Calculated properties

Ca₂SnO₄ (calcium orthostannate) [No. 55], small electron polaron
functional: r²SCAN
remark: no self-trapped carrier was found
self-trapping energy E_ST: 0.00 eV

TaTlS₃ [No. 62], small electron polaron
functional: r²SCAN
remark: no self-trapped carrier was found
self-trapping energy E_ST: 0.00 eV

AlHg₂CuS₄ [No. 82], small electron polaron
functional: r²SCAN
remark: no self-trapped carrier was found
self-trapping energy E_ST: 0.00 eV

CaC₂O₄ (calcium oxalate) [No. 53], self-localized hole
functional: r²SCAN
self-trapping energy E_ST: 1.29 eV
level energy relative to the VBM (E − E_VBM): 3.25 eV
lattice distortion energy: 1.96 eV

PtSr₈Si₂O₁₄ [No. 5], small electron polaron
functional: r²SCAN
self-trapping energy E_ST: 1.55 eV
energy level below the conduction band minimum: 2.90 eV
lattice distortion energy: 1.35 eV

Nb₂OF₈ [No. 13], self-localized hole
functional: r2SCAN+rVV10
self-trapping energy E_ST: 1.63 eV
level energy relative to the VBM (E − E_VBM): 4.39 eV
lattice distortion energy: 2.76 eV

La₁₀Se₁₉ [No. 86], self-localized hole
functional: r2SCAN+rVV10
self-trapping energy E_ST: 0.14 eV

GaBiCa₂O₆ [No. 14], self-localized hole
functional: r²SCAN
self-trapping energy E_ST: 0.43 eV
level energy relative to the VBM (E − E_VBM): 1.29 eV
lattice distortion energy: 0.86 eV